DFT results

Task: estimate the DD-r²SCANH with spin-orbit coupling result for CsCuMoS4 [I-4, tetragonal].
Answer: excess of the smallest direct bandgap over the fundamental bandgap at the DD-r2SCANH level 0.33 eV